Simulation summary

α-Sr2VO4 in I4/mmm by PBEsol+DMFT => Sommerfeld constant 33.838 mJ/(mol K²)
tetragonal Sr2Ru5Ga9 in I4/mmm by r2SCAN => E above hull 50 meV atom⁻¹, E_coh 4.18 eV/atom, D(E_F) 0.39 per eV per atom, unenhanced Sommerfeld coefficient γ 14.7 mJ/(mol K²), ρ 8.23 g/cm3
MoRu2B4 in Immm by r2SCAN => E above hull 90 meV atom⁻¹, E_coh 6.46 eV/atom, D(E_F) 0.47 per eV per atom, unenhanced Sommerfeld coefficient γ 7.77 mJ/(mol K²), ρ 8.77 g/cm3
tetragonal Rh4Pd5Si4 in I4/m by r2SCAN => E above hull 98 meV atom⁻¹, E_coh 5.30 eV/atom, D(E_F) 0.54 per eV per atom, unenhanced Sommerfeld coefficient γ 16.4 mJ/(mol K²), ρ 9.75 g/cm3
monoclinic Sc5AlN6 in P2/m by PET-OMAD-S (machine-learned potential) => lowest optical-branch frequency at the BZ center (negative for an imaginary mode) 168.2 1/cm, isotropically averaged linear thermal expansion coefficient (TEC) at 300 K 9.057 ppm/K, mode-averaged Grüneisen parameter at T = 300 K 1.930, constant-pressure heat capacity (Cp) at 300 K 226.9 J/(mol K), entropy at 298.15 K 180.7 J/(mol K)
tetragonal TiCu2P in I4_1/amd by r2SCAN => Cv (T = 50 K) 15.6 J/(mol K), Cv (T = 100 K) 49.2 J/(mol K), Cv (T = 200 K) 80.4 J/(mol K), Cv (T = 298 K) 90.0 J/(mol K), Cv (T = 600 K) 97.2 J/(mol K), Cv (T = 1000 K) 98.8 J/(mol K)
orthorhombic Mo2IrPt5 in Amm2 by PBEsol+DMFT => Sommerfeld constant 16.120 mJ/(mol K²)
monoclinic Ba6Pd2Au in C2/m by r2SCAN+rVV10 => E above hull 8 meV atom⁻¹, E_coh 3.34 eV/atom, D(E_F) 0.72 per eV per atom, unenhanced Sommerfeld coefficient γ 15.39 mJ/(mol K²), ρ 5.03 g/cm3, ΔH_f (incl. SOC) -0.442 eV/atom
W2VSnS8 in Imm2, -2.25% biaxial strain in the (010) plane by PBEsol+DMFT => Sommerfeld constant 39.59 mJ/(mol K²)
rhombohedral Na4Np3TaN8 in R-3m by r2SCAN => E_coh 5.09 eV/atom, D(E_F) 0.13 per eV per atom, unenhanced Sommerfeld coefficient γ 5.0 mJ/(mol K²), ρ 8.15 g/cm3, ΔH_f (incl. SOC) -1.135 eV/atom
tetragonal Sc2RuZn2 in I4/mmm by PBEsol+DMFT => Sommerfeld constant 3.630 mJ/(mol K²)
tetragonal Sr2ScAg3Sn4 in P-4m2 by r2SCAN => E above hull 36 meV atom⁻¹, E_coh 3.40 eV/atom, D(E_F) 0.34 per eV per atom, unenhanced Sommerfeld coefficient γ 8.1 mJ/(mol K²), ρ 6.46 g/cm3, ΔH_f (incl. SOC) -0.474 eV/atom